Simulation summary

Formula & Method & Remark & Clamped-ion inverse interface capacitance [m²/F] & Excess equivalent oxide thickness Δt$_{eq}$ at fixed ionic positions [Å] \\
\hline
MgF$_2$(100) [P4$_2$/mnm] on ZrN(100) [Fm$\bar{3}$m] & r2SCAN+rVV10 & an idealized interface; this method failed its lab check & -4.3 & -1.5 \\
LaAlO$_3$(110) [Pm$\bar{3}$m] (distorted by relaxation) on RuAl(110) [Pm$\bar{3}$m] & r2SCAN+rVV10 & an idealized interface; this method failed its lab check & -0.9 & -0.3 \\
Fm-3m ZrO2(111), distorted by relaxation, on P63/mmc Ru(0001) & r2SCAN+rVV10 & an idealized interface; this method failed its lab check & -1.5 & -0.5 \\